Pd4InSn2Sb [Pmm2] by PET-OMat-S (machine-learned potential) → volume of the unit cell 155.8 Å³, number of atoms in the cell 8
SiGe [P3m1] by PET-OMat-S (machine-learned potential) → conventional cell volume 219.6 Å³, number of formula units Z 5
Cs2Ca2Br5Cl [No. 38] by r2SCAN → volume of the conventional unit cell 720.9 Å³, number of formula units Z 2
In3GaNAs3 [No. 25] by GFN1-xTB (tight binding) → unit cell volume (Z = 1) 184.8 Å³
NbMoAuAl5 [No. 25] by BEEF-vdW → unit cell volume (Z = 1) 127.3 Å³
La2PtO4 [No. 139] by PBEsol → unit cell volume (14 atoms) 204.6 Å³
NbCoSi [No. 216] by PBEsol → unit-cell volume 172.9 Å³, number of atoms in the cell 12, volume per atom 14.40 Å³
BaMn3S4 [No. 205] by r2SCAN → unit cell volume (Z = 8) 1582 Å³